Simulation summary

Calculations on WAg5 [R32] with MACE-MPA-0 (machine-learned potential) yield a lowest zone-center optical phonon frequency (negative if imaginary) of 69.92 cm-1. With DFT-HSE06, we obtain for Cu2GeS2Se [#44] a lowest zone-center optical phonon frequency (negative if imaginary) of 68.37 cm-1. With DFT (LDA), we obtain for MgHgS2 [P-4m2] a lowest zone-center optical phonon frequency (negative if imaginary) of 54.60 cm-1. Calculations on K2Li2SeTe [P4mm] (-1.2% uniaxial strain along [110]) with DFT-HSE06 yield a lowest zone-center optical phonon frequency (negative if imaginary) of 79.52 cm-1. With DFT-HSE06, we obtain for Cd2MgS2Te [#156] (under 3 GPa) a lowest zone-center optical phonon frequency (negative if imaginary) of 30.31 cm-1. Calculations on zinc-blende magnesium selenide [#216] (ε_biax = +2.25% in the (111) plane) with DFT-r2SCAN yield a lowest zone-center optical phonon frequency (negative if imaginary) of 260.4 cm-1, a mean κ_lat (T = 300 K) of 26.82 W m-1 K-1, a κL (⊥ c, 300 K) of 27.19 W m-1 K-1, a lattice thermal conductivity κL along c at 300 K of 26.08 W m-1 K-1 and a κl,avg (300 K, no isotope scattering) of 29.88 W m-1 K-1. With MACE-MPA-0 (machine-learned potential), we obtain for RhCu8 [I4/mmm] a lowest zone-center optical phonon frequency (negative if imaginary) of 122.1 cm-1. Calculations on Pb4Cd2Se3Te3 [Cm] with SevenNet-l3i5 (machine-learned potential) yield a lowest zone-center optical phonon frequency (negative if imaginary) of 13.85 cm-1. Calculations on AlCl3 [R-3] (at 3 GPa) with DFT (LDA) yield a lowest zone-center optical phonon frequency (negative if imaginary) of 133.7 cm-1. Calculations on GaH5K2 [#123] with HISS yield a lowest zone-center optical phonon frequency (negative if imaginary) of -131.1 cm-1. With DFT (LDA), we obtain for CoNbPb [#216] (fixed NbIrPb cell) a lowest zone-center optical phonon frequency (negative if imaginary) of 138.9 cm-1. With DFT-PBEsol, we obtain for wurtzite-stannite Ag2S4SiZn a lowest zone-center optical phonon frequency (negative if imaginary) of 36.20 cm-1, a mean electronic dielectric constant ε∞ of 6.811 and a polarization-averaged long-wavelength refractive index of 2.610.